DFT results

cuprostibite (Cu2Sb); r²SCAN; theoretical density: 8.53 g/cc; cohesive energy (E_coh): 3.41 eV per atom; total density of states (TDOS) at EF: 0.272 per eV per atom [lab value: density = 8.339 g/cm³]